First-principles data

Crystal & Space group & Method & Result \\
\hline
Li1 Na1 Pd1 Te2 & Cmc2$_{1}$ & DFT (r2SCAN) & unit-cell volume (Z = 4) 501.6 Å³ \\
Cu1 F6 Tl3 & C2/m & DFT (r2SCAN) & unit-cell volume 684.8 Å³; number of atoms in the cell 40 \\
O3 Tl2 V1 & Pm & r2SCAN+U & unit-cell volume (12 atoms) 232.7 Å³; volume per atom 19.39 Å³ \\
Ag1 Au1 In5 Pd5 & Cm & DFT (PBEsol) & unit-cell volume 479.7 Å³; number of formula units Z 2; volume per atom 19.99 Å³ \\
ordered BTe$_{0.5}$Se$_{0.5}$S & P$\bar{1}$ & rVV10 & unit-cell volume 292.2 Å³; number of atoms in the cell 12 \\
β-Zn2P2O7 & C2/m & DFT (LDA) & unit-cell volume 230.0 Å³; number of atoms in the cell 22 \\
Au1 Ca4 Cu1 & I422 & DFT (r2SCAN) & unit-cell volume (Z = 2) 348.4 Å³; volume per atom 29.03 Å³ \\
CsLiHgCl4 & Ama2 & r2SCAN+rVV10 & unit-cell volume (28 atoms) 874.4 Å³; volume per atom 31.23 Å³ \\
PdAgC2 & R-3m & DFT (PBEsol) & unit-cell volume (hexagonal axes) 147.8 Å³; number of atoms in the cell 12; volume per atom 12.32 Å³ \\
Cr1 N5 Nb3 Zr1 & R3m & DFT (r2SCAN) & unit-cell volume (hexagonal axes) 319.6 Å³; number of formula units Z 3 \\
Ni1 Sc1 Sn1 & Pnma & DFT (r2SCAN) & unit-cell volume (Z = 4) 215.6 Å³ \\
Fe2P-type Pt$_{2}$Ge & P$\bar{6}$2m & optB88-vdW & unit-cell volume (9 atoms) 144.7 Å³ \\